{"compound": "As2B5Bi2Sb", "space_group": "R3m", "system": "+2% biaxial strain parallel to (0001), zero out-of-plane strain", "method": "r2SCAN+SOC", "remark": "doubtful: the gap is so narrow that the bands may be crossed or inverted", "theoretical direct band gap [eV]": 0.060}
{"compound": "LaLiNi", "space_group": "Cmcm", "method": "Meep, on r2SCAN", "wire-grid polarizer extinction ratio at 248 nm [dB]": 15.1, "wire grid polarizer transmission (248 nm) [%]": 43}
{"compound": "PtSe6Sn2", "space_group": "P-31m", "system": "Se_Sn⁰, 27-site supercell, all Δμ = 0 relative to the elemental phases", "method": "rVV10", "formation enthalpy [eV]": 1.49}
{"compound": "As3GaNi12", "space_group": "P4/mmm", "method": "r2SCAN", "unscreened free-carrier plasma energy ħω_p [eV]": 2.69, "minimum unscreened plasma energy over polarizations [eV]": 2.10, "lowest bulk plasmon energy [eV]": 18.52, "localised surface plasmon Q factor (−ε_1/ε_2) for 633 nm light": 0.61, "absorptance averaged over the solar spectrum in the opaque limit [%]": 36, "T_vis of a 10 nm film [%]": 21}
{"compound": "Ag2CaF8Zn", "space_group": "P-1", "method": "r2SCAN", "distance to the convex hull [meV per atom]": 57, "E_coh [eV per atom]": 3.68, "ρ_calc [g/cm^3]": 4.59}
{"compound": "Al4W", "space_group": "Cm", "system": "Va_Al⁰, Wyck. 4b, frac. coords. 0.47 0.25 0.92, Al-rich environment", "method": "r2SCAN", "unrelaxed defect formation energy [eV]": 2.32, "change in total magnetization [μB]": 0.0}
{"compound": "Ge(111)/NiGe(101) heterointerface with In atoms occupying Ge sites", "system": "1.79×10¹⁴ cm⁻²", "method": "HSE06", "remark": "an idealized interface; the same calculation in r2SCAN failed its lab check", "E_seg (from bulk Ge) [eV]": -1.30, "interface segregation energy with respect to a bulk-like site in NiGe [eV]": -0.65, "transfer energy from bulk Ge to bulk NiGe [eV]": -0.65}
{"compound": "Nb4RuV", "space_group": "P4/mmm", "method": "r2SCAN", "formation enthalpy [eV per atom]": -0.13}
{"compound": "CaCu2Ge", "space_group": "P63/mmc", "system": "(10-10) surface, 10.7 Å film", "method": "PBEsol", "remark": "doubtful", "density of states within about 0.2 eV of the Fermi energy [states/eV per atom]": 0.481}
{"compound": "Al3As4In", "space_group": "P-43m", "system": "Al_In, growth conditions giving the lowest defect formation energy", "method": "r2SCAN with HSE06 band edges", "ΔE_f(q = 0) with the Fermi energy at the VBM [eV]": -0.06}
{"compound": "Cu2Ga7Sr3", "space_group": "C2/m", "method": "r2SCAN", "volume per atom [Å3/atom]": 20.1}
{"compound": "CaLa2Zn9", "space_group": "R-3m", "method": "r2SCAN", "minimum Zn–Zn interatomic distance [angstrom]": 2.60, "Ca–Zn nearest-neighbor distance [angstrom]": 3.18, "La–Zn nearest-neighbor distance [angstrom]": 3.23}